First-principles data

| Compound | Symmetry | Method | Result |
|---|---|---|---|
| orthorhombic Ag<sub>2</sub>Au<sub>5</sub>CuIn<sub>6</sub>Sn<sub>2</sub> | Fmm2 | PBEsol | unit cell volume (Z = 4) 1283 Å³; volume per atom 20.04 Å³ |
| rhombohedral Cr<sub>2</sub>KO<sub>8</sub>RbSr | R3m | SevenNet-0 (machine-learned potential) | cell volume (hexagonal axes) 642.5 Å³; number of atoms in the cell 39; volume per atom 16.47 Å³ |
| tetragonal CrLiN<sub>2</sub> | I-42d | r2SCAN | volume of the unit cell 176.2 Å³; number of formula units Z 4 |
| monoclinic S<sub>4</sub>SrY<sub>2</sub> | P2/m | PET-OMAD-S (machine-learned potential) | cell volume 183.1 Å³; number of formula units Z 1 |
| orthorhombic Si<sub>6</sub>TiW<sub>2</sub> | C222 | r2SCAN | cell volume V 243.2 Å³; number of atoms in the cell 18 |
| tetragonal CaOs<sub>2</sub>P<sub>2</sub> | I4/mmm | r²SCAN+rVV10 | unit cell volume (10 atoms) 160.0 Å³ |
| tetragonal Cu<sub>2</sub>NPPb | P4/mmm | PET-OMat-S (machine-learned potential) | unit cell volume 82.10 Å³; number of formula units Z 1 |
| trigonal Br<sub>6</sub>KTaTl | P-31c | r²SCAN+rVV10 | volume of the conventional unit cell (Z = 2) 632.7 Å³ |
| monoclinic CoFe<sub>5</sub>Ge<sub>6</sub> | P2/m | r2SCAN | unit-cell volume (12 atoms) 173.5 Å³; volume per atom 14.46 Å³ |
| body-centered cubic niobium | - | r2SCAN | conventional cell volume (2 atoms) 36.01 Å³ |
| tetragonal Cd<sub>2</sub>SSe | I4<sub>1</sub>/amd | PBEsol | unit cell volume 335.6 Å³; number of atoms in the cell 16 |
| cubic InNi<sub>2</sub>Ti | Fm-3m | PET-OMATPES (a learned potential that was trained on r²SCAN), at its own relaxed structure and not DFT's | volume of the unit cell (16 atoms) 223.4 Å³; volume per atom 13.96 Å³ |
| tetragonal LuTl<sub>6</sub>Y | P4/mmm | r2SCAN | volume of the conventional unit cell (8 atoms) 209.5 Å³; volume per atom 26.19 Å³ |
| monoclinic Ge<sub>2</sub>MoSi<sub>6</sub>W<sub>3</sub> | C2/m | PET-OMat-S (machine-learned potential) | volume of the unit cell (24 atoms) 337.7 Å³ |
| MgCo2AsP | I4mm | HSE06 | unit cell volume 133.2 Å³; number of formula units Z 2 |
| TaNbS5 | C2 | PBEsol | conventional cell volume (Z = 4) 567.7 Å³; volume per atom 20.27 Å³ |